{"compound": "rock-salt SnSe", "space_group": "Fm-3m", "method": "r²SCAN + spin-orbit coupling", "remark": "The undoped crystal's own electrons and holes change the coefficient by 10 μV/K or more up to 10¹⁸ per cm³ at 300 K, up to 10¹⁹ at 600 K and up to 10²⁰ at 900 K, and the second set's often at heavier doping and lower temperature too. Those values, of which some even have their sign reversed, hang on the gap, and on giving electrons and holes the same relaxation time. r2SCAN usually makes a gap too narrow. HSE06 gives these bands a gap of 0.20 eV", "undoped Seebeck coefficient at 300 K in the density-of-states scattering model [μV/K]": -41, "undoped Seebeck coefficient at 600 K in the density-of-states scattering model [μV/K]": -10, "undoped Seebeck coefficient at 900 K in the density-of-states scattering model [μV/K]": -3}
{"compound": "BaAu2SnSeS3", "space_group": "P1", "method": "HSE06 + spin-orbit coupling", "undoped Seebeck coefficient at 900 K in the density-of-states scattering model [μV/K]": -194}